Computed values

formula & space group & functional & EFG tensor eigenvalue V$_{zz}$ for Sc [×10²¹ V/m²] & asymmetry parameter η of the Sc EFG tensor & Sc quadrupolar coupling magnitude [MHz] & highest ν$_{NQR}$(Sc) [MHz] & EFG tensor eigenvalue V$_{zz}$ for Nb [×10²¹ V/m²] & asymmetry parameter η of the Nb EFG tensor \\
\hline
Nb$_{2}$ScSr$_{3}$O$_{9}$ & P-3m1 & r²SCAN & -0.27 & 0.00 & 1.44 & 0.309 & 0.18 & 0.00 \\